Compound & Symmetry & Case & Theory & Remark & Magnetization M [μ_B/atom] & measured \\
\hline
Ru$_6$Mo$_2$CrSi$_3$ & Immm, orthorhombic & - & LDA & - & 0.2 & - \\
VSn3S3Se5 & Pm & - & HSE06+D3(BJ) & - & 0.1 & - \\
Cd$_3$MgTe$_4$ & I-42m, tetragonal & - & r²SCAN & - & 0.0 & - \\
HfZrV2S8 & C2/m & - & HSE06+D3(BJ) & - & 0.2 & - \\
Zn$_2$Cu$_2$Ni$_3$ & C2/m, monoclinic & - & r²SCAN & - & 0.1 & - \\
SnMn$_4$Sb$_3$ & P-6m2, hexagonal & ↑↑ spin arrangement & r²SCAN & - & 1.8 & - \\
AgIrLu$_2$ & Fm-3m, cubic & - & r2SCAN+rVV10 & - & 0.0 & - \\
MnCr$_{14}$V & Cmmm, orthorhombic & - & r²SCAN & - & 0.0 & - \\
VCu$_2$RbS$_4$ & Ama2, orthorhombic & - & r²SCAN & - & 0.0 & - \\
Cd$_3$Au$_4$Mn & I4/mmm, tetragonal & - & WC & - & 0.5 & - \\
skutterudite EuRu4Sb12 & - & - & r2SCAN+rVV10 & - & 0.4 & saturation moment per atom = 0.429 μB (filled skutterudite, single crystal, printed per Eu) \\
Zn2Sn2SbP3 & C2 & - & r2SCAN+rVV10 & - & 0.0 & - \\
MnBaO$_3$ & P6$_3$mc, hexagonal & - & r2SCAN+rVV10 & in its own antiferromagnetic order & 0.0 & - \\
FeCo$_3$Se$_4$ & Cm, monoclinic & - & r²SCAN & - & 0.1 & - \\
ZrTiAg & - & (101) film, about 10 Å thick, with Li for the outermost Ag & PBEsol & - & 0.1 & - \\
MoSnO$_4$ & I4$_1$md, tetragonal & - & r²SCAN & - & 0.3 & - \\